DFT results

Within DFT (r2SCAN), monoclinic ordered Hf0.75Zr0.25S2 (P2/m, #10) is found to have a lowest zone-centre optic mode frequency (negative when imaginary) of 54.95 cm^-1, an average lattice thermal conductivity at 300 K of 3.666 W/(m·K) and a directionally averaged lattice thermal conductivity at 300 K without isotope scattering of 3.681 W/(m·K).

Within DFT (LDA), the (11-20) rhombohedral KO3Br surface (R3m, #160) (thickness t = 11.9 Å) is found to have a surface formation energy of 0.30 J/m2.

Within r2SCAN+U, the (001) monoclinic Cr3NaO8 surface (C2/m, #12) (terminated by a half-occupied layer of Na over O) is found to have a surface formation energy of 0.34 J/m2.

Within DFT (r2SCAN), cubic Ir3Fe (Pm-3m, #221) (evaluated at temperature T = 300 K) is found to have a median MFP of heat-carrying phonons of 17 nm, a median speed of heat-carrying phonons of 2.3 km s⁻¹ and a median lifetime of the phonons responsible for heat conduction of 8.6 ps.